{"formula": "Ba2MgAl", "sg": "Cmcm", "xc": "DFT-r2SCAN", "magnetisation [T]": 0.036, "spin polarisation at Fermi level [%]": 19}
{"formula": "F-43m AlAs(110)/Fm-3m LuN(100) heterojunction", "xc": "r2SCAN+rVV10 with HSE06 band edges", "valence offset (film less substrate) [eV]": 0.364, "conduction offset (film less substrate) [eV]": 1.28}
{"formula": "Co2Ir", "sg": "Cmcm", "xc": "DFT-r2SCAN", "mean Bader basin volume (Co) [Å³]": 10.1, "mean Bader basin volume (Ir) [Å³]": 16.3}
{"formula": "ZrNbMn", "sg": "Imma", "xc": "DFT-r2SCAN", "elastic constant (C11) [GPa]": 196, "elastic constant (C12) [GPa]": 78.9, "elastic constant (C13) [GPa]": 71.3, "elastic constant (C22) [GPa]": 215, "elastic constant (C23) [GPa]": 76.5, "elastic constant (C33) [GPa]": 177}
{"formula": "ordered Mg0.4Cd0.6Se", "sg": "R-3m", "case": "sheared by +5.4% between the [1-100] and [11-20] axes", "xc": "PET-OMAD-S (machine-learned potential)", "energy relative to the unstrained cell [meV/atom]": 6.682, "shear stress [GPa]": 1.844}
{"formula": "HfZrO4", "sg": "I4_1md", "xc": "DFT-r2SCAN", "strongest infrared line [cm-1]": 448, "strongest infrared line's intensity [km/mol]": 2113, "total infrared intensity [km/mol]": 6939, "highest polar longitudinal frequency [cm-1]": 735}
{"formula": "CrPd2Pt9", "sg": "P4/mmm", "xc": "DFT-r2SCAN", "shear modulus [GPa]": 72.4, "Young's modulus [GPa]": 198, "Poisson ratio": 0.37, "density [g/cm³]": 18.6, "hydrostatic bulk modulus [GPa]": 245, "universal anisotropy index": 0.23}
{"formula": "Cr2Mn5N2", "sg": "C2/m", "xc": "DFT-r2SCAN", "plasma frequency [eV]": 1.80, "rms Fermi velocity [×10⁵ m/s]": 1.66, "resistivity times mean free path [×10⁻¹⁶ Ω m²]": 28.1, "lowest plasma frequency [eV]": 1.32, "highest plasma frequency [eV]": 2.23, "resistivity times mean free path along best axis [×10⁻¹⁶ Ω m²]": 19.6}
{"formula": "Ba3Ca2Ge2N6", "sg": "C2/c", "xc": "DFT-r2SCAN", "electron density of states mass [m_e]": 0.39, "effective density of conduction states at 300 K [per cm³]": 6.1e+18, "distance to the next conduction band [eV]": 0.69, "hole mass [m_e]": 2.1, "hole density of states mass [m_e]": 2.4, "effective density of valence states at 300 K [per cm³]": 9.1e+19}
{"formula": "RaSr2O3", "sg": "P-3m1", "xc": "DFT-r2SCAN", "electrons per atom (filled shells, O 2p)": 5.4, "band centre from the valence band top (filled shells, O 2p) [eV]": -0.71}
{"formula": "CdIn2SnBr6", "sg": "P4mm", "xc": "r2SCAN+rVV10", "field gradient Vzz (Cd) [×10²¹ V/m²]": -0.87, "field gradient's asymmetry (Cd)": 0.00, "field gradient Vzz (In) [×10²¹ V/m²]": 0.41, "field gradient's asymmetry (In)": 0.76, "quadrupole coupling size (In) [MHz]": 7.64, "highest NQR line (In) [MHz]": 1.21}
{"formula": "Pb3SSe2", "sg": "P-3m1", "case": "(0001) biaxial strain, ε = -0.75%", "xc": "PET-MAD-S 1.6 (machine-learned potential)", "energy relative to the unstrained cell [meV/atom]": 0.620, "mean in-plane stress, positive in tension [GPa]": -0.466}